DFT results

Task: estimate the PBEsol+DMFT result for Au2AgNiIn2 [C2] (+1% biaxial strain in the (010) plane).
Answer: Sommerfeld coefficient 8.592 mJ/(mol K²)

Q: What does PBEsol+DMFT give for the paramontroseite O2V(100) surface (4.6 Å film)?
A: The Sommerfeld coefficient is 21.780 mJ/(mol K²).

Q: What does PBEsol+DMFT give for GeTiZr [I4/mmm]?
A: The Sommerfeld coefficient is 9.414 mJ/(mol K²).

Q: What does PBEsol+DMFT give for a thin (010)-oriented layer of MgNi5 (about 11 Å thick, with Pt for the outermost Ni)?
A: The Sommerfeld coefficient is 47.430 mJ/(mol K²).

Q: What does PBEsol+DMFT give for Ni7Ta [Fm-3m]?
A: The Sommerfeld coefficient is 46.760 mJ/(mol K²).

Q: What does PBEsol+DMFT give for Co4Si3Zn [R3] (-1.6% biaxial strain in the (0001) plane)?
A: The Sommerfeld coefficient is 27.112 mJ/(mol K²).

Q: What does PBEsol+DMFT give for the (110) surface of MgRuIrSn [F-43m] (4.4 Å film)?
A: The Sommerfeld coefficient is 11.040 mJ/(mol K²).

Task: estimate the PBEsol+DMFT result for Ag2Nb [P6/mmm] (at 12 GPa).
Answer: Sommerfeld coefficient 2.157 mJ/(mol K²)